{"compound": "CoNi4Si10", "space_group": "No. 139", "method": "SevenNet-l3i5 (machine-learned potential)", "unit cell volume (Z = 2) [Å³]": 396.3}
{"compound": "Mn2B2Al MAB phase", "method": "DFT (PBEsol)", "unit cell volume (10 atoms) [Å³]": 88.32}
{"compound": "tetragonal zircon BiVO4", "space_group": "No. 141", "method": "PET-MAD-S 1.6 (machine-learned potential)", "unit cell volume (Z = 4) [Å³]": 342.2}
{"compound": "ScMn2In4", "space_group": "No. 139", "method": "HSE06 hybrid DFT", "unit cell volume (14 atoms) [Å³]": 305.2}
{"compound": "CaMg3Bi2N6", "space_group": "No. 1", "method": "PET-OMAD-S (machine-learned potential)", "unit cell volume [Å³]": 183.2, "number of formula units Z": 1, "volume per atom [Å³]": 15.27}
{"compound": "Ba2SmInSe5", "space_group": "No. 36", "method": "BLYP", "unit cell volume [Å³]": 1206, "number of formula units Z": 4}
{"compound": "BaAl3Si", "space_group": "No. 107", "method": "r2SCAN meta-GGA", "unit cell volume (Z = 2) [Å³]": 224.8}
{"compound": "Cu2GaAlSe4", "space_group": "I-4", "method": "DFT (PBEsol)", "unit cell volume (16 atoms) [Å³]": 342.0}
{"compound": "BaNiSn2", "space_group": "No. 63", "method": "HSE06 hybrid DFT", "unit cell volume [Å³]": 416.0, "number of formula units Z": 4}
{"compound": "Cr3Si", "space_group": "Pm-3n", "method": "SevenNet-0 (machine-learned potential)", "unit cell volume [Å³]": 92.21, "number of atoms in the cell": 8}
{"compound": "ZnMoO4", "space_group": "No. 63", "method": "PET-OMat-S (machine-learned potential)", "unit cell volume (24 atoms) [Å³]": 331.5}
{"compound": "Ti2Sb", "space_group": "No. 194", "method": "SevenNet-0 (machine-learned potential)", "unit cell volume [Å³]": 110.4, "number of formula units Z": 2}
{"compound": "CaI2", "space_group": "P-62m", "method": "MACE-MPA-0 (machine-learned potential)", "unit cell volume [Å³]": 325.9, "number of formula units Z": 3}
{"compound": "MgAgN", "space_group": "No. 216", "method": "optB88-vdW", "unit cell volume (12 atoms) [Å³]": 172.0}
{"compound": "Pb2TiNbO6", "space_group": "No. 123", "method": "DFT (PBEsol)", "unit cell volume [Å³]": 126.4, "number of formula units Z": 1}
{"compound": "LiBaScSb2", "space_group": "No. 119", "method": "HSE06 hybrid DFT", "unit cell volume [Å³]": 300.6, "number of atoms in the cell": 10}
{"compound": "ZrNbSe2Te2", "space_group": "P2/m", "method": "DFT (PBE)", "unit cell volume (6 atoms) [Å³]": 169.5, "volume per atom [Å³]": 28.25}
{"compound": "HfSn3C4", "space_group": "No. 215", "method": "PET-OMat-S (machine-learned potential)", "unit cell volume (8 atoms) [Å³]": 131.9, "volume per atom [Å³]": 16.48}
{"compound": "ZrTiSi2", "space_group": "Pmn21", "method": "r2SCAN meta-GGA", "unit cell volume [Å³]": 129.8, "number of formula units Z": 2}
{"compound": "perovskite CaZrS3", "space_group": "No. 62", "method": "r2SCAN meta-GGA", "unit cell volume [Å³]": 445.2, "number of atoms in the cell": 20}
{"compound": "LaPt3", "space_group": "No. 221", "method": "OFR2", "unit cell volume (4 atoms) [Å³]": 73.12, "volume per atom [Å³]": 18.28}
{"compound": "RbKNaAs", "space_group": "No. 216", "method": "SCAN+rVV10", "unit cell volume [Å³]": 466.9, "number of atoms in the cell": 16, "volume per atom [Å³]": 29.18}
{"compound": "InAlP2", "space_group": "No. 156", "method": "DFT (PBE)", "unit cell volume [Å³]": 93.98, "number of formula units Z": 1, "volume per atom [Å³]": 23.49}
{"compound": "BiCu3S3", "space_group": "R-3", "method": "DFT (PBEsol)", "unit cell volume (hexagonal axes, 42 atoms) [Å³]": 758.1}